With r²SCAN, we obtain for Ti2NbMo [Imm2] an E_f of -0.04 eV/atom.
Calculations on Ti2TaB4 [Immm] with r²SCAN yield a ħω_p (intraband, unscreened) of 4.16 eV, a smallest eigenvalue of the unscreened plasma frequency tensor of 3.68 eV, a first (lowest) plasmon energy of 22.32 eV, a solar absorptance of an opaque sample of 46 %, a VLT (10 nm film) of 23 % and a width of the hyperbolic frequency range of 0.00 eV.
With r²SCAN, we obtain for ZnPdZr6 [Pm-3] a zz component of the Zr electric-field-gradient tensor in its principal axis system of 13.3 ×10²¹ V/m², a zirconium electric field gradient (EFG) asymmetry parameter of 0.25, a magnitude of CQ(Zr) of 56.8 MHz, a highest zero-field quadrupole resonance frequency of the Zr nuclei of 16.8 MHz, a zz component of the Pd electric-field-gradient tensor in its principal axis system of 0.00 ×10²¹ V/m² and a zz component of the Zn electric-field-gradient tensor in its principal axis system of 0.00 ×10²¹ V/m².
Calculations on R-3m CuAlO2(01-12) on P-3m1 CaMg2Bi2(0001) with r2SCAN+rVV10 with HSE06 band edges yield a valence-band offset (CuAlO2 minus CaMg2Bi2) of -3.02 eV.